Computed values

## Ca2Ni4GaSn3 [P-4m2, tetragonal], Mössbauer hyperfine parameters of 119Sn
r2SCAN meta-GGA results
average isomer shift relative to CaSnO3 or SnO2: 1.75 mm/s

## ScCo6Sn6 [P6/mmm, hexagonal], Mössbauer hyperfine parameters of 119Sn
r2SCAN meta-GGA results
average isomer shift relative to CaSnO3 or SnO2: 1.68 mm/s